{"compound": "Hf₄C₃N", "space_group": "Pm-3m", "method": "r²SCAN", "electron phonon coupling lambda": 0.34, "three lowest branches share of lambda [%]": 17, "superconducting temperature [K]": 0.14, "superconducting temperature anisotropic [K]": 0.14, "superconducting temperature by McMillan's formula [K]": 0.18, "superconducting temperature by Allen and Dynes formula [K]": 0.18}
{"compound": "HfTaC₂", "space_group": "R-3m", "method": "r²SCAN", "bulk modulus [GPa]": 294}
{"compound": "Tb7FeI12", "space_group": "R-3", "system": "(11-20) surface, ending in I over I", "method": "r²SCAN+rVV10", "outer atoms move out from slab middle (I) [Å]": -0.07}
{"compound": "Ba₂LaNbO₆", "space_group": "I4/m", "method": "r²SCAN+D3(BJ)-ATM", "mean electronic relative permittivity": 4.496, "long-wavelength refractive index (mean over directions)": 2.120, "birefringence (extraordinary less ordinary index)": 0.034}